Formula & Space group & System & Functional & Superconducting critical temperature T$_c$ with 0.05 added electrons per atom in r2SCAN [K] & Anisotropic T$_c$ at a doping of 0.05 electrons per atom (r2SCAN) [K] & r2SCAN λ$_{ep}$ at 0.05 e⁻/atom doping & α²F-weighted log-average phonon energy from r2SCAN with 0.05 excess electrons per atom [meV] \\
\hline
TaCaBaN$_3$ & Cc & carriers: electrons, per-atom: 0.05 & r2SCAN & 10.2 & 10.8 & 0.87 & 17.2 \\